Calculations on tetragonal FeCo2Pt9 in P4/mmm with HSE06 yield a calculated band gap of 0.00 eV.

Calculations on rhombohedral Ca3Ni2Al7 in R-3m with r2SCAN yield a wavelength (dip in reflectance) of 520 nm and a reflectance (dip in reflectance) of 50 %.

With r2SCAN+rVV10 with HSE06 band edges, we obtain for Al at the Si position (Al(Si)) in tetragonal Cd2GeSiAs4 in I-4 (growth conditions giving the lowest defect formation energy) a formation energy with Fermi level in mid gap of 0.20 eV.

With r2SCAN, we obtain for a neutral vacancy on the Y sublattice (V(Y)) in tetragonal Y5PdAl4 in P4/mmm (under Y-rich growth conditions, 1a site at x = 0, y = 0, z = 0) a unrelaxed formation energy of 2.18 eV and a change of net moment of 0.0 μB.

Calculations on Sn at the Al position (Sn(Al)) in tetragonal ScTiCu4GaAl in P4/mmm (1 of 4 replaced) with r2SCAN+SOC yield a density of states within about 0.4 eV of the Fermi level of 0.300 states/eV per atom.

Calculations on a (1 1 0)-oriented orthorhombic Ga2GeO5 surface in Pnnm (2 O termination above a half-occupied layer of Ga2Ge2O2 and O) with r2SCAN yield an outer atoms move out from slab middle (O) of -0.09 Å.

Calculations on a (1 1 2)-oriented tetragonal GdRuIn5 surface in P4/mmm with r2SCAN+rVV10 yield a surface energy of 1.23 J/m2.

Calculations on orthorhombic MgO in Ibam (600 K) with r2SCAN yield a lattice thermal conductivity within one 100 nm grain (a) of 6.6 W/(m K), a lattice thermal conductivity within one 100 nm grain (b) of 7.0 W/(m K) and a lattice thermal conductivity within one 100 nm grain (c) of 22 W/(m K).